We ran PET-OMAD-S+D3(BJ) (machine-learned potential) on Al$_3$PAsSb [#156] and found that its unit-cell volume is 557.6 Å³, its number of formula units Z is 4 and its volume per atom is 23.23 Å³. We ran vdW-DF3-opt2 on Co$_2$CdP$_2$ [#139] and found that its unit cell volume is 132.9 Å³ and its number of formula units Z is 2. When HgC$_2$N$_2$ [#122] is calculated with r2SCAN+rVV10, the conventional cell volume is 784.4 Å³, the number of atoms in the cell is 40 and the volume per atom is 19.61 Å³. When Zr$_2$Pb$_3$Te$_7$ [#139] is calculated with PBEsol, the volume of the conventional unit cell (24 atoms) is 782.3 Å³ and the volume per atom is 32.60 Å³.